With r²SCAN+SOC, we obtain for Ag4 Bi3 In1 S8 [R-3m, no. 166] (remark: The undoped crystal's own electrons and holes change the coefficient by 10 μV/K or more up to 10²⁰ per cm³ at 300 K, up to 10²¹ at 600 K and up to 10²¹ at 900 K, and the second set's often at heavier doping and lower temperature too. Those values hang on the overlap, and on giving electrons and holes the same relaxation time. r2SCAN can close a real gap. HSE06 gives these bands a gap of 0.06 eV) a Seebeck tensor component S<sub>aa</sub> at 300 K without doping of 41 uV/K, a Seebeck tensor component S<sub>aa</sub> at 600 K without doping of 49 uV/K, a Seebeck tensor component S<sub>aa</sub> at 900 K without doping of 51 uV/K, an intrinsic c-axis thermopower at 300 K of 41 uV/K, an intrinsic c-axis thermopower at 600 K of 52 uV/K and an intrinsic c-axis thermopower at 900 K of 53 uV/K. Calculations on Ba1 Co2 Ga3 [Cmcm, no. 63] with DFT (r2SCAN) yield a ΔE<sub>f</sub> of -0.31 eV per atom. Calculations on amorphous Si58Al24B18 oxide with DFT (r2SCAN) (remark: a learned potential made the glass) yield a low-frequency dielectric constant of 4.23. Calculations on Cl9 Ge1 Mn2 Tl3 [P-3m1, no. 164] with r²SCAN+U+rVV10 yield a volume per atom of 25.8 Å³/atom.